Computed values

ZrNi4Zn in F-43m | DFT-PBEsol | cell volume 298.2 Å³ | number of formula units Z 4
L12 AlCu3 | PET-OMat-S (machine-learned potential) | conventional cell volume 49.66 Å³ | number of formula units Z 1
Hf4S7Se in P3m1 | PET-MAD-S 1.6+D3(BJ) (machine-learned potential) | volume of the conventional unit cell 272.4 Å³ | number of formula units Z 1 | volume per atom 22.70 Å³
EuLaPt2Zn2 in P-3m1 | DFT-r2SCAN | unit-cell volume 132.8 Å³ | number of formula units Z 1 | volume per atom 22.13 Å³
WTiN2 in P-3m1 | DFT-PBE | unit-cell volume (Z = 1) 39.79 Å³ | volume per atom 9.947 Å³
C15 ZrCr2 in Fd-3m | revPBE | unit cell volume (24 atoms) 368.9 Å³
Sr3Pt2P3 in Cmcm | DFT-r2SCAN | unit cell volume (32 atoms) 727.0 Å³
CrCu3 in Pmmn | PET-OMat-S (machine-learned potential) (remark: not the ground state) | volume of the unit cell 100.5 Å³ | number of atoms in the cell 8 | volume per atom 12.56 Å³
cubic ZrN | rev-vdW-DF2 | volume of the conventional unit cell 96.01 Å³ | number of atoms in the cell 8 | volume per atom 12.00 Å³
CdSn5Te6 in C2/m | BLYP | unit cell volume 848.9 Å³ | number of atoms in the cell 24 | volume per atom 35.37 Å³
SrAgCrSe3 in P2_1/m | DFT-r2SCAN | unit cell volume (Z = 2) 272.4 Å³
LiBi2OsO6 in R3 | DFT-HSE06 | unit cell volume (hexagonal axes) 388.2 Å³ | number of atoms in the cell 30
Hg2Zn2S3Se in R3m | Stillinger-Weber (force field) | unit cell volume (hexagonal axes) 558.2 Å³ | number of formula units Z 3
MnMoO4 in Cmcm | r2SCAN+U | cell volume V 338.6 Å³ | number of atoms in the cell 24
PdNi12Ag3 in P4/mmm | DFT-PBEsol | cell volume 189.1 Å³ | number of atoms in the cell 16
W3MoTe8 in Pmm2 | MACE-MPA-0+D3(BJ) (machine-learned potential) | volume of the unit cell 296.5 Å³ | number of formula units Z 1
AgSbO3 in C2/m | r2SCANh | unit cell volume 280.8 Å³ | number of formula units Z 4 | volume per atom 14.04 Å³
SrAu4P2 in R-3m | PET-MAD-S 1.6 (machine-learned potential) | cell volume (hexagonal axes) 422.6 Å³ | number of formula units Z 3
Zn2AlO2(AsO4) in Pmn2_1 | r2SCAN+rVV10 | volume of the conventional unit cell (80 atoms) 821.6 Å³
GaAl3O6 in Cm | DFT-PBEsol | unit cell volume 196.5 Å³ | number of atoms in the cell 20 | volume per atom 9.825 Å³
CuInTe2 in I-42d | DFT-PBE | unit cell volume 501.0 Å³ | number of formula units Z 4
Sr2Cu3O4Cl2 in I4/mmm | SevenNet-0 (machine-learned potential) | unit-cell volume 390.7 Å³ | number of atoms in the cell 22
Ba8Bi3C6H6Te3I4F15 in P3 | rev-vdW-DF2 | cell volume 936.4 Å³ | number of formula units Z 1
NiFe in Pm-3m | optB86b-vdW | cell volume (2 atoms) 22.51 Å³
CaYPt2 in P4/mmm | r2SCAN+SOC | unit cell volume 84.25 Å³ | number of formula units Z 1
Ba2Cu3As2O2 in I4/mmm | PET-OMat-S (machine-learned potential) | volume of the conventional unit cell (Z = 2) 337.3 Å³
zinc-blende CoO | PBE+U | unit cell volume (8 atoms) 97.60 Å³
In2GaAs3 in P3m1 | DFT-PBEsol | cell volume V (Z = 1) 158.4 Å³
Mn4AlB5 in Pmmm | DFT-r2SCAN | cell volume (10 atoms) 87.30 Å³
Cu8Ti15GeO40 in P1 | DFT-HSE06 | cell volume (64 atoms) 672.0 Å³ | volume per atom 10.50 Å³
Ta2Ge2C in P-3m1 | DFT-r2SCAN | volume of the conventional unit cell 79.60 Å³ | number of formula units Z 1 | volume per atom 15.92 Å³
AgMg4In4SnTe12 in C2 | r2SCAN+rVV10 | unit-cell volume (44 atoms) 1545 Å³